Calculated properties

1. AgRhSr$_{2}$C (P4/mmm, #123): r2SCAN T$_{vis}$ of a 10 nm film 37 %, hyperbolic spectral bandwidth Δ(ħω) 0.00 eV, average interband ε₂ between 800 and 2500 nm 10
2. scandium(II) oxide (P6$_{3}$/mmc, #194): r2SCAN T$_{vis}$ of a 10 nm film 52 %, hyperbolic spectral bandwidth Δ(ħω) 0.22 eV, average interband ε₂ between 800 and 2500 nm 6.0
3. Pb$_{2}$NaRb$_{3}$F$_{9}$ (P$\bar{3}$m1, #164): r2SCAN T$_{vis}$ of a 10 nm film 97 %, hyperbolic spectral bandwidth Δ(ħω) 0.47 eV, average interband ε₂ between 800 and 2500 nm 1.1
4. Sn$_{2}$AlInSr$_{3}$ (Imm2, #44): r2SCAN T$_{vis}$ of a 10 nm film 24 %, hyperbolic spectral bandwidth Δ(ħω) 0.47 eV, average interband ε₂ between 800 and 2500 nm 8.6
5. YLaC$_{4}$ (C2/m, #12): r2SCAN T$_{vis}$ of a 10 nm film 85 %, hyperbolic spectral bandwidth Δ(ħω) 0.00 eV, average interband ε₂ between 800 and 2500 nm 4.5
6. Pb$_{2}$MgLi (P4/mmm, #123): r2SCAN T$_{vis}$ of a 10 nm film 48 %, hyperbolic spectral bandwidth Δ(ħω) 0.00 eV, average interband ε₂ between 800 and 2500 nm 25
7. Tl3In2Br6 (C2/m): r2SCAN+rVV10 T$_{vis}$ of a 10 nm film 78 %, hyperbolic spectral bandwidth Δ(ħω) 0.60 eV, average interband ε₂ between 800 and 2500 nm 0.00
8. YCaS$_{2}$ (P6$_{3}$/mmc, #194): r2SCAN T$_{vis}$ of a 10 nm film 83 %, hyperbolic spectral bandwidth Δ(ħω) 0.00 eV, average interband ε₂ between 800 and 2500 nm 7.4